Computed values

crystal, space group, method, remark, result
PdCaAsO6, P312, DFT-r2SCAN, -, computed band gap of the insulating spin channel 2.35 eV
Bi4PbTe7, P-3m1, r2SCAN+SOC, "The undoped crystal's own electrons and holes change the coefficient by 10 μV/K or more up to 10¹⁹ per cm³ at 300 K, up to 10²⁰ at 600 K and up to 10²⁰ at 900 K, and the second set's often at heavier doping and lower temperature too. Those values hang on the gap, and on giving electrons and holes the same relaxation time. r2SCAN usually makes a gap too narrow. HSE06 gives these bands a gap of 0.07 eV", undoped electrical conductivity over relaxation time at 300 K 0.45 ×10¹⁸ per Ω m s; undoped electrical conductivity over relaxation time at 600 K 2.5 ×10¹⁸ per Ω m s; undoped electrical conductivity over relaxation time at 900 K 5.1 ×10¹⁸ per Ω m s